Computed values

Sc5Bi4 (I4/m) was studied in r2SCAN+rVV10, where its net spin moment equals 0.06 Bohr magnetons per atom.